DFT results

r2SCAN predicts that VCrRh₆ (P6̄m2) has a states at the Fermi level of 0.78 per eV per atom.

r2SCAN predicts that PtAu₂In₄ (P1̄) has an absorption of a small sphere in water (400 to 700 nm) of 15 μm²/μm³ and an absorption of a small sphere in water (700 to 1350 nm) of 3.6 μm²/μm³.

r2SCAN gives Cd₂GeSe₄ (I4̄2m) (biaxial ε∥ = +0.8%, (001) plane) a lattice constant a of 6.215 Å, a lattice constant c of 10.46 Å, a density of 5.042 g/cm³, a mean distance to the nearest neighbour of 2.452 Å, a shortest distance from Se to its first shell of neighbours of 2.367 Å and a longest distance from Se to its first shell of neighbours of 2.662 Å.

r2SCAN predicts that calcium orthogermanate (Ca₂GeO₄) (P2₁/c) has a mean Bader charge (Ca) of 1.61 e, a mean Bader charge (Ge) of 2.37 e and a mean Bader charge (O) of -1.40 e.

r2SCAN gives 211 MAX phase Ta₂AlC (calculated at 300 K) a median speed (heat carriers along the best direction) of 1.9 km/s and a median lifetime (heat carriers along the best direction) of 43 ps.

optB86b-vdW gives ordered ZnSe₀.₂Te₀.₈ (R3̄m) a computed band gap of 0.00 eV.

r2SCAN gives Sr₂BiGaO₅ (Cmc2₁) a mean Bader charge (Sr) of 1.60 e, a mean Bader charge (Bi) of 1.78 e, a mean Bader charge (Ga) of 1.84 e and a mean Bader charge (O) of -1.36 e.

r2SCAN predicts that Ni3PtGe4 (Pm) has a unscreened plasma energy of free electrons of 4.60 eV, a least unscreened plasma energy over polarisations of 3.96 eV, a lowest plasmon of 19.11 eV, a sunlight absorbed by an opaque piece of 44 %, a daylight through a 10 nm film of 22 % and a width of hyperbolic range of 0.00 eV.

r2SCAN shifted to the HSE06 gap predicts that Na₂SbF₆ (P4₂/mnm) has a computed onset above band gap of 0.20 eV, an onset of direct absorption at 10 per μm of 1.70 eV, a direct absorption at 589 nm of 0.0051 per μm and an efficiency of an ideal solar cell 0.5 μm thick by direct absorption of 11.0 %.

r2SCAN gives CdHg₄Se₄Te (Imm2) (remark: without LO-TO splitting) a top optical phonon of 171 cm-1.

r2SCAN predicts that Sc₃Pd₂Ag₃ (P6̄2m) has a field gradient Vzz (Sc) of 2.43 ×10²¹ V/m², a field gradient's asymmetry (Sc) of 0.28, a quadrupole coupling size (Sc) of 12.9 MHz, a highest NQR line (Sc) of 2.74 MHz, a field gradient Vzz (Pd) of 9.83 ×10²¹ V/m² and a field gradient's asymmetry (Pd) of 0.00.

HSE06 gives a Zn-on-Te antisite defect in Zn₃BeTe₄ (P4̄3m) a transition level above valence band (-1/-2) of 1.99 eV and a transition level below conduction band (-1/-2) of 0.79 eV.

r2SCAN gives Ba₂MgGa₂P₄ (C2/m) an elastic constant (C11) of 77.4 GPa, an elastic constant (C12) of 24.1 GPa, an elastic constant (C13) of 32.1 GPa, an elastic constant (C22) of 130 GPa, an elastic constant (C23) of 29.1 GPa and an elastic constant (C33) of 112 GPa.

r2SCAN gives TbCo₂Si₂ (I4/mmm) a plasma frequency of 4.07 eV, a rms Fermi velocity of 4.62 ×10⁵ m/s, a resistivity times mean free path of 14.9 ×10⁻¹⁶ Ω m², a lowest plasma frequency of 3.46 eV, a highest plasma frequency of 5.08 eV and a resistivity times mean free path along best axis of 10.9 ×10⁻¹⁶ Ω m².

r2SCAN+D4 predicts that 2H-silicon carbide (biaxial ε∥ = +2.4%, (112̄0) plane) has an energy relative to the unstrained cell of 20.88 meV/atom and a mean in-plane stress, positive in tension of 13.07 GPa.

PBEsol predicts that a neutral O vacancy (next to 4 In) in ordered In₁.₅Al₀.₅O₃ (P6̄m2) (relative to the pure elements, supercell of 30 atoms) has a defect formation energy of 3.49 eV.